Simulation summary

1. HfRu3C (Pm-3m): r2SCAN, with independent particles imaginary refractive index k of the film at 365 nm 3.82, index of refraction of the film at 365 nm 4.66
2. spinel CdRh2O4: r2SCAN with the gap of HSE06, with independent particles imaginary refractive index k of the film at 365 nm 0.61, index of refraction of the film at 365 nm 2.92
3. Ba2GdCu3O6 (P4/mmm): r2SCAN+U with the gap of HSE06, with independent particles imaginary refractive index k of the film at 365 nm 0.14, index of refraction of the film at 365 nm 2.69
4. Ba6Pb10Zr5O16S10 (I4/mmm): r2SCAN with the gap of HSE06, with independent particles imaginary refractive index k of the film at 365 nm 2.07, index of refraction of the film at 365 nm 3.74
5. Zr5Al3C (P63/mcm): r2SCAN, with independent particles imaginary refractive index k of the film at 365 nm 2.35, index of refraction of the film at 365 nm 2.24